Simulation summary

1. intermetallic Ti2Ni4GaAl (space group P-3m1): DFT-r2SCAN field gradient Vzz (Ti) -4.39 ×10²¹ V/m², field gradient's asymmetry (Ti) 0.00, quadrupole coupling size (Ti) 26.2 MHz, highest NQR line (Ti) 5.62 MHz, field gradient Vzz (Ga) 12.1 ×10²¹ V/m², field gradient's asymmetry (Ga) 0.00
2. MgCd2O3 (space group Cmc21), (100) surface, ending in Cd over O: DFT-r2SCAN surface energy 1.03 J/m²
3. CaO2 (space group C2/c): DFT-r2SCAN highest phonon frequency 892 cm-1, mean phonon frequency 339 cm-1, Debye temperature of the mean phonon frequency 651 K, widest phonon gap 388 cm-1, zero point energy 63.1 meV/atom, isochoric specific heat at 298 K 0.825 J/(g K)
4. intermetallic ThCoGa (space group P-62m): DFT-r2SCAN interband ε2 (0.5 eV) 101, interband ε2 (0.75 eV) 46, interband ε2 (1 eV) 38, interband ε2 (1.25 eV) 38, interband ε2 (1.5 eV) 32, interband ε2 (2 eV) 24
5. CaCuMg30O32 (space group P4/mmm): DFT-r2SCAN distance to the next valence band of its spin 0.52 eV
6. intermetallic LiCd3 (space group Pm-3m): DFT (LDA) density 7.82 g/cm³, energy above competing phases 41 meV/atom, states at Fermi level 0.32 per eV per atom
7. Cd3Zn5S8 (cadmium zinc sulfide) (space group P3m1): PET-OMat-S (machine-learned potential) lowest optical phonon at the zone centre (negative if imaginary) 25.12 cm⁻¹, mean lattice thermal conductivity at 300 K 6.934 W/(m K), lattice thermal conductivity across the c axis at 300 K 7.550 W/(m K), lattice thermal conductivity along the c axis at 300 K 5.703 W/(m K), mean lattice thermal conductivity at 300 K with a single isotope of each element 7.166 W/(m K)
8. Ba3SiO5(112) (space group I4/mcm): r2SCAN+rVV10 surface energy 0.96 J/m²
9. Sc2GeSe (space group P6_3/mmc), keeping the Sc2GeTe lattice: DFT-HSE06 lowest optical phonon at the zone centre (negative if imaginary) 51.86 cm⁻¹
10. junction between β-Al0.25In0.5Ga1.25O3 and β-(InxGa1−x)2O3 (x = 0.125), strained to β-In0.25Ga1.75O3 (010): a dielectric-dependent hybrid + spin-orbit coupling (remark: this method failed a lab check: barrier for holes) hole barrier from the first layer into the second 0.142 eV
11. TiSe2I2 (space group C2/m), keeping the ZrSe2I2 lattice: PET-OMat-S+D3(BJ) (machine-learned potential) lowest optical phonon at the zone centre (negative if imaginary) 45.67 cm⁻¹
12. CdZn2SSe2 (space group Cm): Stillinger-Weber (force field) bulk modulus 70 GPa
13. half-Heusler MgPtSb (space group F-43m): DFT-r2SCAN bulk modulus 105 GPa
14. Eu3Zn2Sb3O14 (space group R-3m): DFT-r2SCAN energy above hull 0.0 meV/atom, cohesive energy 4.81 eV/atom, density 7.12 g/cm³, formation energy with spin-orbit coupling -2.224 eV/atom
15. intermetallic Ba2Sn (space group Pnma): HSE06 + spin-orbit coupling undoped Seebeck coefficient with scattering by density of states (300 K) -332 μV/K, undoped Seebeck coefficient with scattering by density of states (600 K) -203 μV/K, undoped Seebeck coefficient with scattering by density of states (900 K) -172 μV/K
16. intermetallic IrCoAl2 (space group P4/mmm): DFT-PBEsol net magnetic moment 0.04 μB per atom
17. MgB2N2 (space group R-3m): DFT-r2SCAN density 3.41 g/cm³, energy above competing phases 404 meV/atom, cohesive energy 5.42 eV/atom
18. Rb2KNpF8 (rubidium potassium neptunium fluoride) (space group I-4m2): DFT-HSE06 calculated band gap 3.38 eV
19. PSe (space group P2_1/c): r2SCAN+rVV10 and r2SCAN electron Frohlich coupling 0.281, electron polaron binding 8.8 meV, electron polaron mass 0.94 m_e, mean longitudinal polar phonon 32 meV
20. K5LiGe2O7 (space group P2_1/c): r2SCAN shifted to the HSE06 gap refractive index at 589 nm (at 52° from a) 1.63, refractive index at 589 nm (along b) 1.64, refractive index at 589 nm (at 33° from c) 1.65
21. AgAlGeS4 (space group I-4), p-type carriers: HSE06 + spin-orbit coupling highest power factor over relaxation time (300 K) 19 ×10¹⁰ W/(m K² s), highest power factor over relaxation time (600 K) 34 ×10¹⁰ W/(m K² s), highest power factor over relaxation time (900 K) 37 ×10¹⁰ W/(m K² s)
22. HfZrO4 (hafnium zirconium oxide) (space group Pc), Sr_{Hf}-Ti_{Hf} associate, ordered alloy: DFT-HSE06 metastable transition level above valence band (-1/-2) 1.05 eV, metastable transition level below conduction band (-1/-2) 4.53 eV
23. BaIn2Se4 (barium indium selenide) (space group Fddd): r2SCAN+rVV10 volume 31.2 Å³ per atom
24. TiP2 (titanium phosphide) (space group Pnma): DFT-r2SCAN field gradient Vzz (Ti) -1.80 ×10²¹ V/m², field gradient's asymmetry (Ti) 0.36, quadrupole coupling size (Ti) 10.8 MHz, highest NQR line (Ti) 2.28 MHz